Calculated properties

| Formula | Symmetry | Functional | D(EF) [per eV per atom] |
|---|---|---|---|
| CuZr₄Te₈ | F-43m | r2SCAN+rVV10 | 0.35 |
| Cr₆CN₃ | R3 | DFT (r2SCAN) | 0.42 |
| Ba₁₂SrPd₇ | R-3 | DFT (r2SCAN) | 0.40 |
| eta-TiNi3 | P63/mmc | DFT (r2SCAN) | 0.17 |
| Ti₄Sb₂AsP | P-3m1 | DFT (r2SCAN) | 0.36 |
| LaYSi | P4/nmm | DFT (r2SCAN) | 0.53 |
| TiAu₂Zn | Fm-3m | DFT (r2SCAN) | 0.51 |
| Ca₂ZrRh₄As₃ | P-4m2 | DFT (r2SCAN) | 0.42 |